Within MACE-MPA-0 (machine-learned potential), Au2SrZn2 (P4/nmm, no. 129) is found to have a minimum optical phonon frequency ω_min at the Γ point (imaginary modes negative) of 20.28 cm-1. Within LDA, perovskite KNiF3 (Pm-3m) is found to have a calculated direct band gap of 1.04 eV. Measurements on KNiF3 (Pm-3m) find a band gap of 6.2 eV (cubic perovskite, approximate value). NPtV3 (Pm-3m, no. 221) was studied in HSE06, where its bulk elastic modulus equals 287 GPa. Within r²SCAN, Al3PdTa2 (P63/mmc, no. 194) is found to have an interband contribution to ε2 at 0.5 eV of 56, an interband contribution to ε2 at 0.75 eV of 46, an interband contribution to ε2 at 1 eV of 40, an interband contribution to ε2 at 1.25 eV of 35, an interband contribution to ε2 at 1.5 eV of 26 and an interband contribution to ε2 at 2 eV of 20. IrPd3Ge4 (Pm) was studied in r²SCAN, where its first-neighbor distance r(Ir–Ge) equals 2.45 Å and its first-neighbor distance r(Pd–Ge) equals 2.46 Å. Ag2Sc2ZrS6 (P-31m) was studied in r2SCAN with spin–orbit coupling (remark: The undoped crystal's own electrons and holes change the coefficient by 10 μV/K or more up to 10¹⁸ per cm³ at 900 K, and the second set's often at heavier doping and lower temperature too. Those values hang on the gap, and on giving electrons and holes the same relaxation time. r2SCAN usually makes a gap too narrow. HSE06 gives these bands a gap of 1.69 eV), where its intrinsic electrical conductivity divided by the relaxation time at 600 K equals 0.00032 ×10¹⁸ per Ω m s and its intrinsic electrical conductivity divided by the relaxation time at 900 K equals 0.021 ×10¹⁸ per Ω m s. CoFeTaZn (F-43m, no. 216) was studied in r²SCAN, where its electronic density of states at the Fermi level N(EF) equals 0.43 per eV per atom. Within r²SCAN, YPtAuZn (R3m) is found to have a first-neighbor distance r(Pt–Zn) of 2.59 Å, a first-neighbor distance r(Au–Zn) of 2.75 Å and a first-neighbor distance r(Y–Pt) of 2.96 Å.